Simulation summary

compound; space group; theory; remark; E_form [eV/atom]
tetragonal TiCa2O4; I4/mmm, tetragonal; HSE; doubtful: it includes the strain energy of another functional's geometry; -3.21